First-principles data

Q: What does DFT-PBEsol give for magnesium scandium selenide (MgSc2Se4) [I-42m]?
A: The unit cell volume (14 atoms) is 396.7 Å³.

Task: estimate the DFT (r2SCAN) result for Pa2CuSn6 [Fm-3m].
Answer: cell volume (36 atoms) 880.2 Å³

Task: estimate the DFT-PBE result for CsAuTe [Pmma].
Answer: unit cell volume 272.3 Å³ and number of atoms in the cell 6

Task: estimate the Stillinger-Weber (force field) result for CdHgSTe [Pmm2].
Answer: unit cell volume 116.3 Å³ and number of formula units Z 1

Q: What does DFT (r2SCAN) give for K2ZnGeSe4 [I-42m]?
A: The unit-cell volume is 422.4 Å³ and the number of atoms in the cell is 16.

Task: estimate the MACE-MPA-0 (machine-learned potential) result for LiRuO3 [Pnma].
Answer: cell volume 196.7 Å³ and number of formula units Z 4

Q: What does rVV10 give for NiCo2Al3 [P4/mmm]?
A: The unit cell volume (Z = 1) is 71.25 Å³ and the volume per atom is 11.88 Å³.

Q: What does DFT (r2SCAN) give for Ti4WIr5 [P4/mmm]?
A: The volume of the conventional unit cell (Z = 1) is 148.6 Å³.

Q: What does DFT-PBEsol give for Ge2Sb2STe4 [Cm]?
A: The cell volume V is 517.8 Å³, the number of atoms in the cell is 18 and the volume per atom is 28.76 Å³.

Q: What does DFT-PBEsol give for Ti3Nb2Cu [P4/mmm]?
A: The volume of the conventional unit cell (Z = 1) is 95.26 Å³.

Q: What does DFT (r2SCAN) give for TiCu [R-3m]?
A: The unit cell volume (hexagonal axes) is 85.33 Å³ and the number of formula units Z is 3.

Task: estimate the optB88-vdW result for Rh3MgIn2 [P-3m1].
Answer: unit cell volume 99.41 Å³ and number of formula units Z 1

Q: What does DFT-PBEsol give for barium chromate(V) (Ba3Cr2O8) [R-3m]?
A: The cell volume V (hexagonal axes) is 593.5 Å³ and the number of atoms in the cell is 39.

Q: What does DFT (r2SCAN) give for KZnSb [P63/mmc]?
A: The volume of the conventional unit cell (6 atoms) is 187.3 Å³.

Q: What does vdW-DF3-opt2 give for TlY4InTe8 [R-3m]?
A: The unit cell volume (hexagonal axes) is 1402 Å³ and the number of formula units Z is 3.

Q: What does PET-OMat-S (machine-learned potential) give for LiAgAl2Te3Se [Cm]?
A: The cell volume V (16 atoms) is 464.3 Å³.